With r2SCAN, we obtain for AlCu3Sc2 (space group P63/mmc) a quadrupole coupling size (Cu) of 6.97 MHz, a highest NQR line (Cu) of 3.90 MHz, a field gradient Vzz (Al) of 0.27 ×10²¹ V/m², a field gradient's asymmetry (Al) of 0.00, a quadrupole coupling size (Al) of 0.964 MHz and a highest NQR line (Al) of 0.289 MHz. Calculations on S2Sc6Se3Zn (space group C2/m) with r2SCAN yield a quadrupole coupling size (S) of 0.139 MHz and a highest NQR line (S) of 0.074 MHz. With r2SCAN, we obtain for NTiZr (space group Pmmn) a quadrupole coupling size (Ti) of 28.2 MHz, a highest NQR line (Ti) of 6.03 MHz, a field gradient Vzz (N) of -1.07 ×10²¹ V/m², a field gradient's asymmetry (N) of 0.01, a quadrupole coupling size (N) of 0.527 MHz and a highest NQR line (N) of 0.397 MHz. Calculations on BaCuIn (space group Pnma) with r2SCAN yield a quadrupole coupling size (Cu) of 26.8 MHz, a highest NQR line (Cu) of 13.6 MHz, a field gradient Vzz (In) of -11.2 ×10²¹ V/m², a field gradient's asymmetry (In) of 0.38, a quadrupole coupling size (In) of 210 MHz and a highest NQR line (In) of 34.5 MHz. With r2SCAN, we obtain for Cs2LiAgF6 (space group P-3m1) a quadrupole coupling size (Li) of 0.118 MHz, a highest NQR line (Li) of 0.059 MHz, a field gradient Vzz (Ag) of -0.75 ×10²¹ V/m², a field gradient's asymmetry (Ag) of 0.00, a field gradient Vzz (F) of 13.4 ×10²¹ V/m² and a field gradient's asymmetry (F) of 0.13. With r2SCAN, we obtain for B4Mn3MoV2 (space group Amm2) a quadrupole coupling size (Mo) of 1.32 MHz and a highest NQR line (Mo) of 0.370 MHz. Calculations on CaMgPtSn (space group Cmc21) with r2SCAN yield a quadrupole coupling size (Mg) of 6.44 MHz, a highest NQR line (Mg) of 1.93 MHz, a field gradient Vzz (Sn) of -5.10 ×10²¹ V/m² and a field gradient's asymmetry (Sn) of 0.81. Calculations on CaCo2La2 (space group Cmmm) with r2SCAN yield a quadrupole coupling size (La) of 14.5 MHz, a highest NQR line (La) of 3.09 MHz, a field gradient Vzz (Co) of -1.93 ×10²¹ V/m², a field gradient's asymmetry (Co) of 0.49, a quadrupole coupling size (Co) of 19.6 MHz and a highest NQR line (Co) of 4.10 MHz. With r2SCAN, we obtain for Rb2K(CO3)2 (space group C2/m) a quadrupole coupling size (K) of 2.17 MHz, a highest NQR line (K) of 1.14 MHz, a field gradient Vzz (C) of 3.03 ×10²¹ V/m² and a field gradient's asymmetry (C) of 0.03. Calculations on Au4SrZn (space group C2/m) with r2SCAN yield a quadrupole coupling size (Zn) of 7.19 MHz and a highest NQR line (Zn) of 1.98 MHz. With r2SCAN, we obtain for F4K2ORu (space group Pbam) a quadrupole coupling size (Ru) of 20.6 MHz, a highest NQR line (Ru) of 6.06 MHz, a field gradient Vzz (O) of 3.53 ×10²¹ V/m², a field gradient's asymmetry (O) of 0.19, a quadrupole coupling size (O) of 2.19 MHz and a highest NQR line (O) of 0.652 MHz. With r²SCAN+U, we obtain for CuMnFeO4 (space group P4122) a quadrupole coupling size (Mn) of 10.1 MHz, a highest NQR line (Mn) of 2.84 MHz, a field gradient Vzz (Fe) of -4.58 ×10²¹ V/m² and a field gradient's asymmetry (Fe) of 0.33.